Simulation summary

r²SCAN+rVV10 with HSE06 band edges gives the KTbS<sub>2</sub> (10-14) [R-3m]/Mg<sub>2</sub>Sn (111) [Fm-3m] heterojunction, lattice match 2 (remark: 4f levels left out) a valence band step from Mg<sub>2</sub>Sn to KTbS<sub>2</sub> of -2.97 eV and a conduction band step from Mg<sub>2</sub>Sn to KTbS<sub>2</sub> of 0.128 eV.
r²SCAN+rVV10 with HSE06 band edges gives Pnma SrZnO2(001) on Pnma SrCO3(001) a valence band step from SrCO<sub>3</sub> to SrZnO<sub>2</sub> of 1.14 eV and a conduction band step from SrCO<sub>3</sub> to SrZnO<sub>2</sub> of -1.41 eV.
r²SCAN+rVV10 with HSE06 band edges gives the BaTiO<sub>3</sub> (100) [P4mm]/Cu<sub>2</sub>O (110) [Pn-3m] heterojunction a valence band step from Cu<sub>2</sub>O to BaTiO<sub>3</sub> of -2.33 eV and a conduction band step from Cu<sub>2</sub>O to BaTiO<sub>3</sub> of -0.993 eV.
r²SCAN+rVV10 with HSE06 band edges predicts that the CaAgP (10-10) [P-62m]/MoO<sub>3</sub> (100) [Pnma] heterojunction has a valence band step from MoO<sub>3</sub> to CaAgP of 3.29 eV and a conduction band step from MoO<sub>3</sub> to CaAgP of 0.23 eV.